First-principles data

A sheet of InGaSe2 (P3m1) (1 layer) was studied in PBE+D3(BJ), where its cleavage energy Ecl equals 0.3 J m⁻². An atomically thin sheet of 2H-tungsten telluride (P63/mmc) (2L) was studied in optB88-vdW, where its cleavage energy Ecl equals 0.4 J m⁻². A sheet of InGaSeTe (R3m) (2 layers) was studied in PBE+D3(BJ), where its cleavage energy Ecl equals 0.3 J m⁻². Within PBE+D3(BJ), an atomically thin sheet of HfSSe (P3m1) (2L) is found to have a cleavage energy Ecl of 0.4 J m⁻². Within SevenNet-l3i5+D3(BJ) (machine-learned potential), an atomically thin sheet of ordered GaSe0.5S0.5 (P3m1) (3L) is found to have a cleavage energy Ecl of 0.3 J m⁻². A sheet of 4Hc-TaSe2 (P63mc) (2 layers) was studied in PBE+D3(BJ), where its cleavage energy Ecl equals 0.6 J m⁻². Within LDA, an atomically thin sheet of boron nitride (P-6m2) (2L) is found to have a cleavage energy Ecl of 0.2 J m⁻². A sheet of 1T-PtSe2 (P-3m1) (2 layers) was studied in PBE+D3(BJ), where its cleavage energy Ecl equals 0.7 J m⁻². A sheet of TlGaSSe (P3m1) (1 layer) was studied in SevenNet-0+D3(BJ) (machine-learned potential), where its cleavage energy Ecl equals 0.4 J m⁻². An atomically thin sheet of ordered Mg0.5Cd0.5Cl2 (P2/c) (2L) was studied in MACE-MPA-0+D3(BJ) (machine-learned potential), where its cleavage energy Ecl equals 0.2 J m⁻². Within rev-vdW-DF2, an atomically thin sheet of ordered WS1.5Se0.5 (Cm) (1L) is found to have a cleavage energy Ecl of 0.4 J m⁻². Within LDA, an atomically thin sheet of GeSb2Se4 (R3m) (1L) is found to have a cleavage energy Ecl of 0.4 J m⁻².